First-principles data

* monoclinic Ba1 Np1 Pd1 S3 (P2$_1$/m): r2SCAN mean Bader charge (Ba) 1.47 e, mean Bader charge (Pd) 0.00 e, mean Bader charge (Np) 1.92 e, mean Bader charge (S) -1.13 e
* Ba2NiTe4O10Cl2 (P-1): r²SCAN+U mean Bader charge (Ba) 1.67 e, mean Bader charge (Ni) 1.28 e, mean Bader charge (Te) 2.34 e, mean Bader charge (Cl) -0.74 e, mean Bader charge (O) -1.25 e
* Sr4Rh2TiO9 (P321): r2SCAN mean Bader charge (Sr) 1.61 e, mean Bader charge (Rh) 1.22 e, mean Bader charge (Ti) 2.20 e, mean Bader charge (O) -1.23 e
* CsNa2Bi (Pmmn): r²SCAN+rVV10 mean Bader charge (Cs) 0.63 e, mean Bader charge (Na) 0.75 e, mean Bader charge (Bi) -2.13 e
* Sr<sub>3</sub>Ir<sub>3</sub>Ga<sub>8</sub> (Immm): r2SCAN mean Bader charge (Sr) 1.33 e, mean Bader charge (Ir) -1.13 e, mean Bader charge (Ga) -0.08 e
* CrNi2Pt9 (P4/mmm): r2SCAN mean Bader charge (Cr) 1.20 e, mean Bader charge (Ni) 0.54 e, mean Bader charge (Pt) -0.25 e
* PdCuIn4 (P4/mmm): r2SCAN mean Bader charge (Pd) -0.91 e, mean Bader charge (Cu) -0.50 e, mean Bader charge (In) 0.35 e
* K<sub>6</sub>U<sub>2</sub>Mo<sub>4</sub>O<sub>21</sub> (P-1): r2SCAN mean Bader charge (K) 0.89 e, mean Bader charge (U) 3.07 e, mean Bader charge (Mo) 2.70 e, mean Bader charge (O) -1.06 e
* Eu<sub>2</sub>Ge<sub>2</sub>Se<sub>5</sub> (P2<sub>1</sub>/c): r²SCAN+rVV10 mean Bader charge (Eu) 1.50 e, mean Bader charge (Ge) 0.77 e, mean Bader charge (Se) -0.91 e
* SrZnGa (C2/m): r2SCAN mean Bader charge (Sr) 1.32 e, mean Bader charge (Zn) -0.54 e, mean Bader charge (Ga) -0.78 e
* K<sub>3</sub>TlTh<sub>2</sub>S<sub>6</sub> (C2/m): r²SCAN+rVV10 mean Bader charge (K) 0.81 e, mean Bader charge (Tl) 0.54 e, mean Bader charge (Th) 2.35 e, mean Bader charge (S) -1.28 e
* YZnGa (P-6m2): r2SCAN mean Bader charge (Y) 1.62 e, mean Bader charge (Zn) -0.68 e, mean Bader charge (Ga) -0.94 e
* Th(HSO4)2(SO4) (P-1): r2SCAN mean Bader charge (Th) 3.06 e, mean Bader charge (H) 0.67 e, mean Bader charge (S) 4.12 e, mean Bader charge (O) -1.40 e
* Fe<sub>2</sub>Ni<sub>8</sub>Si (C2/m): r2SCAN mean Bader charge (Fe) 0.44 e, mean Bader charge (Ni) -0.15 e, mean Bader charge (Si) 0.35 e
* C5H6N4O (P21/c): r²SCAN+rVV10 mean Bader charge (C) 0.69 e, mean Bader charge (H) 0.31 e, mean Bader charge (O) -0.82 e, mean Bader charge (N) -1.13 e
* hexagonal As2 Cu1 K4 Rb1 (P6$_3$/mmc): r²SCAN+rVV10 mean Bader charge (Rb) 0.70 e, mean Bader charge (K) 0.72 e, mean Bader charge (Cu) -0.27 e, mean Bader charge (As) -1.65 e